Simulation summary

## Sr3Pt4Ga2 [C2/m]
r2SCAN meta-GGA results
energy above the ground-state hull: 46 meV per atom
cohesion energy: 4.65 eV/atom
electronic DOS g(E_F): 0.34 per eV per atom
γ_band: 7.29 mJ/(mol K²)
crystal density: 9.64 g/cm^3
energy of formation including the spin-orbit interaction: -0.855 eV/atom

## Ti₂NbFe [P4/mmm, tetragonal]
r2SCAN meta-GGA results
energy above the ground-state hull: 48 meV per atom
cohesion energy: 5.18 eV/atom
electronic DOS g(E_F): 0.71 per eV per atom
γ_band: 6.76 mJ/(mol K²)
crystal density: 6.60 g/cm^3

## Ca₂Ni₂Rh [Immm, orthorhombic]
r2SCAN meta-GGA results
energy above the ground-state hull: 29 meV per atom
cohesion energy: 4.02 eV/atom
electronic DOS g(E_F): 0.42 per eV per atom
γ_band: 5.00 mJ/(mol K²)
crystal density: 5.44 g/cm^3

## Ta₂ZnAl₃ [P6₃/mmc, hexagonal]
r2SCAN meta-GGA results
energy above the ground-state hull: 35 meV per atom
cohesion energy: 5.01 eV/atom
electronic DOS g(E_F): 0.30 per eV per atom
γ_band: 4.26 mJ/(mol K²)
crystal density: 9.26 g/cm^3
energy of formation including the spin-orbit interaction: -0.314 eV/atom

## Ba₃Mg₇Zn₂ [R-3m, rhombohedral]
r2SCAN meta-GGA results
energy above the ground-state hull: 25 meV per atom
cohesion energy: 1.85 eV/atom
electronic DOS g(E_F): 0.70 per eV per atom
γ_band: 19.9 mJ/(mol K²)
crystal density: 3.33 g/cm^3

## Ba₂ZnSnTe₅ [Cmc2₁, orthorhombic]
r²SCAN+rVV10 results
energy above the ground-state hull: 72 meV per atom
cohesion energy: 3.53 eV/atom
electronic DOS g(E_F): 0.19 per eV per atom
γ_band: 4.05 mJ/(mol K²)
crystal density: 5.83 g/cm^3
energy of formation including the spin-orbit interaction: -1.067 eV/atom

## Y2Rh3Ge [R-3m]
r2SCAN meta-GGA results
energy above the ground-state hull: 0.0 meV per atom
cohesion energy: 5.67 eV/atom
electronic DOS g(E_F): 0.53 per eV per atom
γ_band: 7.50 mJ/(mol K²)
crystal density: 8.77 g/cm^3

## MnPd₅In₄ [P4/mmm, tetragonal]
r2SCAN meta-GGA results
energy above the ground-state hull: 18 meV per atom
cohesion energy: 3.88 eV/atom
electronic DOS g(E_F): 0.35 per eV per atom
γ_band: 8.3 mJ/(mol K²)
crystal density: 10.25 g/cm^3